| formula | space group | case | theory | remark | result |
|---|---|---|---|---|---|
| Ba₃Mn₂O₅F₂ | I4/mmm, No. 139 | - | hybrid DFT (HSE06) | - | largest unsigned sphere-projected magnetic moment among manganese sites 3.30 μB |
| Cr2Co3Ir3 | P-6m2 | 193Ir Mössbauer spectrum | DFT (r2SCAN) | - | Ir Mössbauer isomer shift with respect to iridium metal 1.12 mm/s |
| AgTaWMo | Cmm2 | - | DFT (r2SCAN) | - | density of states within about 0.2 eV of the Fermi energy 0.722 states/eV per atom; ⟨vF⟩ 4.709 10⁵ m/s; polarization-averaged intraband plasma energy 5.973 eV; bulk resistivity × MFP, directional mean 8.408 10⁻¹⁶ Ω m² |
| Fm-3m Cu(111) on I41md TaP(103) | - | - | r2SCAN+rVV10 | - | W_sep 2.89 J/m2; shortest interatomic distance across the interface 2.22 Å; contact potential difference -0.05 eV |
| CrCo₅ | P-62m, No. 189 | lattice fixed to that of CrIr₅ | DFT (PBEsol) | doubtful | nearest-neighbor distance averaged over all atoms 2.629 Å; average nearest-neighbor distance at the 12-coordinate Co site 2.675 Å |
| Li₄GaOsO₆ | C2, No. 5 | - | DFT (r2SCAN) | - | magnitude of the spin contribution to the osmium magnetic moment in the presence of SOC 1.34 μB |
| KGdTeSe | R3m, No. 160 | - | r2SCAN+rVV10 | - | magnetic moment per atom 0.00 Bohr magnetons per atom |
| lutetium disilicate (Lu₂Si₂O₇) | P4₃2₁2, No. 96 | - | DFT (r2SCAN) | - | maximum longitudinal piezoelectric stress coefficient 0.00 C/m²; maximum longitudinal piezoelectric coefficient d33* 0.0 pC/N; maximum shear piezoelectric charge constant 1.4 pC/N; absolute hydrostatic piezoelectric constant dh 0.0 pC/N; highest longitudinal piezoelectric coefficient g 0.0 mV m/N; (k_t²)_max 0.0 % |